tetragonal Na2InAgH4O4 (I-42m, #121) by LDA (remark: doubtful: it relaxed to a cell whose proportions differ from the given one's by over 8%) => conventional cell volume 254.3 Å³, number of formula units Z 2, volume per atom 10.60 Å³
Y3Sc3CoPd2 (P-62m) by PBE => conventional cell volume 201.2 Å³, number of formula units Z 1, volume per atom 22.35 Å³
Tl2InGaF6 (Fm-3m) by PET-OMat-S (machine-learned potential) => conventional cell volume 746.1 Å³, number of formula units Z 4
cubic TiNiCuAl (F-43m, #216) by MS-B86bl => conventional cell volume (16 atoms) 208.2 Å³
Zr2PtSi2 (C2/m) by r2SCAN => conventional cell volume 342.2 Å³, number of atoms in the cell 20, volume per atom 17.11 Å³
orthorhombic Na2GeBr2Cl2 (Cmmm, #65) by AM05 => conventional cell volume (14 atoms) 387.5 Å³
monoclinic Ac3Al3Si3O12N2 (C2, #5) by r2SCAN => conventional cell volume (Z = 2) 580.5 Å³, volume per atom 12.62 Å³
orthorhombic Ti2NbB4 (Pmm2, #25) by PBEsol => conventional cell volume (7 atoms) 68.18 Å³
rhombohedral Ni3In2S2 (R-3m, #166) by r2SCAN => conventional cell volume (hexagonal axes, Z = 3) 339.8 Å³, volume per atom 16.18 Å³
fcc Ag by LDA => conventional cell volume (4 atoms) 64.17 Å³, volume per atom 16.04 Å³
rhombohedral IrNi2AgO6 (R3, #146) by PBEsol (remark: doubtful) => conventional cell volume (hexagonal axes) 309.9 Å³, number of formula units Z 3
rhombohedral ordered Mg0.2Zn0.8S0.6Te0.4 (R3m, #160) by LDA => conventional cell volume (hexagonal axes, 30 atoms) 683.2 Å³
monoclinic CaAg2Ge (Cm, #8) by r2SCAN => conventional cell volume (Z = 4) 333.4 Å³, volume per atom 20.84 Å³
cubic La4RhTe3 (Pm-3m, #221) by r2SCAN+rVV10 => conventional cell volume 256.7 Å³, number of atoms in the cell 8
monoclinic NaHZr2O5 (Cm, #8) by PBE => conventional cell volume (Z = 2) 237.2 Å³
RbScC2S6 (R-3) by r2SCAN => conventional cell volume (hexagonal axes) 756.9 Å³, number of atoms in the cell 30, volume per atom 25.23 Å³
AuTh2N2 (I4/mmm) by r2SCAN => conventional cell volume 208.6 Å³, number of atoms in the cell 10
monoclinic Cd2Sn3O8 (C2/m, #12) by PET-OMat-S (machine-learned potential) => conventional cell volume 371.6 Å³, number of formula units Z 2
La2B (R-3m) by SevenNet-l3i5 (machine-learned potential) => conventional cell volume (hexagonal axes) 270.2 Å³, number of formula units Z 3
trigonal TaMoS3Te (P3m1, #156) by r2SCAN+rVV10 => conventional cell volume 123.6 Å³, number of atoms in the cell 6, volume per atom 20.61 Å³
monoclinic Zr2C (C2/m, #12) by HSE06 => conventional cell volume (6 atoms) 103.1 Å³
tetragonal In3NSb2 (I-4m2, #119) by PET-MAD-S 1.6 (machine-learned potential) => conventional cell volume (12 atoms) 325.3 Å³, volume per atom 27.11 Å³
La3GeSe2 (Immm) by r2SCAN+rVV10 => conventional cell volume 349.7 Å³, number of formula units Z 2
orthorhombic Al4NAs3 (Amm2, #38) by r2SCAN => conventional cell volume (Z = 2) 306.7 Å³